DFT results

r²SCAN+U+rVV10 run on monoclinic Al2MnI6Br2 (space group No. 12) finished: conventional cell volume (22 atoms) = 861.7 Å³
r²SCAN+rVV10 run on TlTeH (space group P-1) finished: conventional cell volume (6 atoms) = 177.9 Å³
r2SCAN run on rhombohedral zirconium indium boride (ZrInB) (space group No. 166) finished: volume of the conventional unit cell (hexagonal axes) = 297.5 Å³, number of atoms in the cell = 18, volume per atom = 16.53 Å³
r²SCAN+rVV10 run on monoclinic HgNO2 (space group No. 14) finished: unit cell volume = 256.8 Å³, number of atoms in the cell = 16
LAK run on hexagonal intermetallic CoFe (space group No. 187) finished: conventional cell volume (2 atoms) = 20.70 Å³
PBE run on hexagonal lutetium germanide (Lu5Ge3) (space group No. 193) finished: unit cell volume = 370.7 Å³, number of atoms in the cell = 16
r²SCAN+rVV10 run on orthorhombic BiSr2GeSe5 (space group No. 36) finished: volume of the unit cell = 997.9 Å³, number of formula units Z = 4, volume per atom = 27.72 Å³
HSE06 run on langasite-type NbFe3Sr3Si2O14 finished: volume of the conventional unit cell (23 atoms) = 308.7 Å³
r²SCAN+rVV10 run on Sb5Se5S2 (space group P-3m1) finished: unit-cell volume (12 atoms) = 315.7 Å³
r²SCANh run on tetragonal Ga4GeSb2Se (space group No. 121) finished: volume of the unit cell (Z = 2) = 418.1 Å³, volume per atom = 26.13 Å³
r2SCAN run on monoclinic CdGePAs (space group No. 9) finished: cell volume V (16 atoms) = 381.2 Å³, volume per atom = 23.83 Å³
PBEsol run on WGa8 (space group I4/mmm) finished: volume of the conventional unit cell (Z = 2) = 293.5 Å³